First-principles data

Calculations on AgCdO5Pu [C2/c] with r²SCAN+U yield a magnetic moment of 0.00 μB/atom.
With r2SCAN, we obtain for ZrMnIr [Imma] a magnetic moment of 0.00 μB/atom.
Calculations on MnPd6Bi [P4/mmm] with r2SCAN yield a magnetic moment of 0.61 μB/atom.
Calculations on Mo7O56P16V [P-1] with r²SCAN+U yield a magnetic moment of 0.19 μB/atom.